Calculations on monoclinic Mg₂Au₂Ga [C2/m, no. 12] with HSEsol yield a density of states within about 0.4 eV of the Fermi energy of 0.240 states/eV per atom.
Calculations on Co substituting for Si (site 3 of 6) in GeSi3C [R3m] (1 in 18) with vdW-DF3-opt2 yield a density of states within about 0.4 eV of the Fermi energy of 0.183 states/eV per atom.
With PBEsol, we obtain for monoclinic HfTaNb₄B₈ [C2/m, no. 12] (biaxial ε_∥ = +2.25%, (001) plane) a density of states within about 0.4 eV of the Fermi energy of 0.261 states/eV per atom, a strain energy of 21.08 meV atom⁻¹ and an average in-plane stress (tensile positive) of 13.94 GPa.
Calculations on V6GaIr [Pm-3] (1 + 1 superlattice) with LDA yield a density of states within about 0.4 eV of the Fermi energy of 0.983 states/eV per atom.
With r²SCAN, we obtain for a neutral Nb vacancy (site 1 of 3) in NbVC [P3m1] (36-atom cell) a density of states within about 0.4 eV of the Fermi energy of 0.574 states/eV per atom.
With OFR2, we obtain for monoclinic Ba₂PtI [P2₁/m, no. 11] a density of states within about 0.4 eV of the Fermi energy of 0.512 states/eV per atom.
Calculations on rhombohedral Sc₃Rh₄Cu [R-3m, no. 166] with vdW-DF2 yield a density of states within about 0.4 eV of the Fermi energy of 0.404 states/eV per atom.
Calculations on Mo3Ni [Pm-3n] with PBEsol yield a density of states within about 0.4 eV of the Fermi energy of 1.071 states/eV per atom.